Ta6MoN7 (P-62m) by r2SCAN -> volume of the unit cell 473.8 Å³, number of atoms in the cell 42
CdPbPCl (P3m1) by rev-vdW-DF2 -> volume of the conventional unit cell (8 atoms) 202.7 Å³
Sc$_2$GaAlN$_4$ (Pm, No. 6) by PBE -> unit-cell volume 101.7 Å³, number of formula units Z 1
HfTi$_3$Mo$_4$N$_4$ (I4mm, No. 107) by MACE-MPA-0 (machine-learned potential) -> unit-cell volume (24 atoms) 290.6 Å³
YFeSi (P4/nmm) by revTPSS -> cell volume V 103.5 Å³, number of formula units Z 2
YCu$_4$P$_2$ (P4$_2$/mnm, No. 136) by r2SCAN -> volume of the unit cell (Z = 2) 196.4 Å³
CaPb$_3$Cl$_8$ (R$\bar{3}$m, No. 166) by HSE06+D3 -> cell volume (hexagonal axes) 1047 Å³, number of atoms in the cell 36, volume per atom 29.08 Å³
GeSiO$_4$ (Cmmm, No. 65) by PBE -> unit cell volume 107.1 Å³, number of formula units Z 2
Ca$_2$P$_3$Cl (C2/c, No. 15) by r²SCANh -> unit-cell volume 635.3 Å³, number of formula units Z 4
Na$_2$AgSbI$_6$ (R3, No. 146) by r2SCAN -> cell volume V (hexagonal axes, 30 atoms) 1122 Å³, volume per atom 37.39 Å³
K$_2$PbHfSe$_4$ (P2/m, No. 10) by r²SCANh -> unit cell volume 229.8 Å³, number of atoms in the cell 8
SrAuP (P6$_3$/mmc, No. 194) by HSEsol -> cell volume (6 atoms) 134.3 Å³
Ge2SiO6 (C2) by r2SCAN -> unit cell volume (Z = 2) 238.1 Å³, volume per atom 13.23 Å³
CsZnInF$_6$ (P312, No. 149) by r²SCAN+SOC -> unit cell volume (9 atoms) 172.7 Å³
Sr$_4$P$_2$O (Cmce, No. 64) by r²SCAN+rVV10 -> cell volume (28 atoms) 731.4 Å³, volume per atom 26.12 Å³
Mo$_2$SiGe (P2/m, No. 10) by HSE06 -> unit cell volume 58.73 Å³, number of formula units Z 1
spinel magnesium cobaltite by r2SCAN -> unit cell volume 528.6 Å³, number of atoms in the cell 56
Y2Ge3N4O3 (P-421m) by PBEsol -> conventional cell volume (Z = 2) 309.3 Å³
SnB2TiO6 (R-3) by SevenNet-l3i5 (machine-learned potential) -> volume of the unit cell (hexagonal axes, Z = 3) 341.6 Å³, volume per atom 11.39 Å³
alpha-tungsten trioxide (P4/nmm, No. 129) by PBEsol -> unit cell volume 111.5 Å³, number of formula units Z 2, volume per atom 13.94 Å³
ZrTi3O8 (C222) by PBE -> unit cell volume 298.1 Å³, number of formula units Z 2
BaTaO$_3$ (Pm$\bar{3}$m, No. 221) by r²SCAN+rVV10 -> volume of the conventional unit cell 67.95 Å³, number of atoms in the cell 5
K$_2$Sn$_2$Se$_5$O (P1, No. 1) by MACE-MPA-0 (machine-learned potential) -> cell volume (Z = 1) 318.1 Å³, volume per atom 31.81 Å³
Si2CGe (R3m) by HSE06 -> conventional cell volume (hexagonal axes, Z = 6) 363.2 Å³
ordered W0.5Mo0.5PAs (Cm) by rSCAN -> volume of the conventional unit cell (12 atoms) 190.2 Å³, volume per atom 15.85 Å³
Sc$_3$InN$_4$ (Pm$\bar{3}$m, No. 221) by PBE -> cell volume V 95.55 Å³, number of formula units Z 1
hcp Cu (P63/mmc) by vdW-DF -> unit cell volume (2 atoms) 25.35 Å³, volume per atom 12.68 Å³
Zn$_3$CdSTe$_3$ (Cm, No. 8) by Stillinger-Weber (force field) -> unit cell volume 437.3 Å³, number of formula units Z 2
Y2Mo2O7 (Fd-3m) by PET-OMat-S (machine-learned potential) -> cell volume (Z = 8) 1121 Å³
AlGaNP (P1, No. 1) by HSE06 -> volume of the conventional unit cell (12 atoms) 183.0 Å³, volume per atom 15.25 Å³
AlB2-type TiB2 (P6/mmm) by r2SCAN -> cell volume (3 atoms) 25.62 Å³, volume per atom 8.538 Å³
WMoCSi (Pmm2) by PBE -> cell volume V (4 atoms) 51.98 Å³, volume per atom 12.99 Å³